DFT results

* Na2Mn3I8 [R-3m]: r2SCAN+U+rVV10 net magnetic moment 0.00 μB/formula unit
* YBi3Ge3Se9S3 [R3c, No. 161]: DFT-r2SCAN net magnetic moment 0.00 μB per formula unit
* Cs2RuF2Br4 [I4/mmm, No. 139]: DFT-r2SCAN (remark: another spin order may be lower) magnetic moment 2.00 μB per formula unit
* Hf4Te3Se5 [R3m, No. 160]: DFT-r2SCAN total magnetic moment per formula unit 0.00 μB